At the LDA level, AgCd (Fd-3m) shows a unit-cell volume (Z = 8) of 277.6 Å³.

According to PBEsol, UAg2Si2 (P4/nmm) has a unit cell volume of 181.1 Å³, a number of formula units Z of 2 and a volume per atom of 18.11 Å³.

At the HSE06 level, HfRhCuZn (I-4m2) shows a volume of the unit cell of 120.2 Å³ and a number of atoms in the cell of 8.

According to HSE06+D3, Zr2Co (I4/mcm) has a unit cell volume of 218.6 Å³ and a number of atoms in the cell of 12.